Simulation summary

At the PBE+D3(BJ) level, a 2D sheet of monoclinic Ge₅P₆Si (Cm) (number of layers: 2) shows a cleavage energy of 0.50 J m⁻².